Calculated properties

- InGaGe2O7 in Imma: PBEsol (remark: doubtful) m_h* (harmonic average over directions) 1.673 m₀
- In1 Li1 Nb1 Rh1 in F-43m, No. 216: PBEsol (remark: doubtful) m_h* (harmonic average over directions) 0.283 m₀
- Cd1 S1 Se1 Te1 Zn2 in C2, No. 5: GLLB-SC m_h* (harmonic average over directions) 0.293 m₀
- Li3 Nb1 O4 in P2/c, No. 13: r²SCAN (remark: doubtful) m_h* (harmonic average over directions) 1.875 m₀
- C11H17NO3 in P1, +1.5% uniaxial strain along [001]: HSE06+D3(BJ) (remark: doubtful) m_h* (harmonic average over directions) 6.025 m₀
- ordered YSc0.5Al0.5N2 in Pmmm, No. 47: r²SCAN m_h* (harmonic average over directions) 0.365 m₀
- Cl1 I5 In2 K1 Sc1 in P1, No. 1: r²SCAN (remark: doubtful) m_h* (harmonic average over directions) 2.462 m₀
- Be3 Cd1 Hg3 S7 in R3m, No. 160, +1% axial strain in the [0001] direction: r²SCAN m_h* (harmonic average over directions) 0.346 m₀, total energy per atom referenced to zero strain 0.813 meV atom⁻¹, uniaxial stress (+ tensile, − compressive) 1.293 GPa